Simulation summary

Compound, Symmetry, Case, Method, Remark, Result, measured
triclinic ordered Hf0.75Zr0.25O2, #1, "substitutional nitrogen impurity at the oxygen site (NO), site 1a at 0.81 0.75 0.74", r2SCAN with HSE06 band edges, -, transition level above valence band (+3/+2) 1.02 eV; transition level below conduction band (+3/+2) 4.76 eV; transition level above valence band (0/-1) 1.63 eV; transition level below conduction band (0/-1) 4.15 eV, -
wurtzite cadmium(II) telluride, #186, substitutional iodine impurity at the tellurium site (ITe), r2SCAN+rVV10 with HSE06 band edges, -, transition level above valence band (+1/0) 1.60 eV; transition level below conduction band (+1/0) 0.02 eV, "CdTe (F-43m): defect level below the conduction band 14.8 meV (for I, donor, Te site, Hall effect)"
diamond cubic elemental silicon, -, indium–germanium complex (InSi–GeSi), HSE06, Ge_Si–In_Si(+1) may not be converged; Ge_Si–In_Si(0) may not be converged; at or just beyond a band edge in HSE06, transition level above valence band (+1/0) -0.04 eV; transition level below conduction band (+1/0) 1.18 eV, -
HfZrO4, Cmmm, Cr on Zr's site, HSE06, -, transition level above valence band (+2/+1) 0.18 eV; transition level below conduction band (+2/+1) 5.13 eV; transition level above valence band (+1/0) 0.66 eV; transition level below conduction band (+1/0) 4.65 eV; transition level above valence band (0/-1) 1.20 eV; transition level below conduction band (0/-1) 4.11 eV, -
monoclinic tritin tetraoxide (Sn3O4), #14, "missing oxygen atom (VO), site 4e at 0.23 0.68 0.5", r2SCAN+rVV10 with HSE06 band edges, further charges may be stable, transition level above valence band (+2/+1) 0.75 eV; transition level below conduction band (+2/+1) 1.74 eV; transition level above valence band (+1/0) 0.85 eV; transition level below conduction band (+1/0) 1.64 eV; transition level above valence band (0/-1) 2.13 eV; transition level below conduction band (0/-1) 0.35 eV, -
rhombohedral CdGaPS, #160, missing gallium atom (VGa), r2SCAN with HSE06 band edges, -, transition level above valence band (+3/+1) 0.53 eV; transition level below conduction band (+3/+1) 1.60 eV; transition level above valence band (+1/-2) 1.25 eV; transition level below conduction band (+1/-2) 0.88 eV; transition level above valence band (-2/-3) 1.60 eV; transition level below conduction band (-2/-3) 0.53 eV, -
monoclinic Rb2(OH)Br, #11, substitutional sulfur impurity at the bromine site (SBr), HSE06, -, transition level above valence band (+1/0) 0.78 eV; transition level below conduction band (+1/0) 4.27 eV; transition level above valence band (0/-1) 2.49 eV; transition level below conduction band (0/-1) 2.56 eV, -
Ca3In2Si3O12 garnet, -, antisite indium on the calcium sublattice (InCa), r2SCAN with HSE06 band edges, -, transition level above valence band (+1/0) 4.38 eV; transition level below conduction band (+1/0) 1.28 eV; transition level above valence band (0/-1) 4.39 eV; transition level below conduction band (0/-1) 1.27 eV, -